Computed values

With DFT (PBEsol), we obtain for GaInAu2O4 (Pmma, no. 51) a cell volume (16 atoms) of 212.1 Å³.